Task: estimate the r²SCAN+rVV10 result for MnTa2Se6 (C2/m).
Answer: bulk modulus K 37 GPa

Task: estimate the r²SCAN+rVV10 result for the MgTiO3(0001)/TeO3(0001) interface.
Answer: W_sep 2.96 J/m2, smallest cross-interface atomic separation 1.87 Å and dipole-induced potential shift at the interface -2.90 eV